Computed values

crystal & space group & method & conventional cell volume (hexagonal axes, Z = 3) [Å³] \\
\hline
AlZn$_2$Y$_4$Mg & R-3m, rhombohedral & HSE06 & 583.8 \\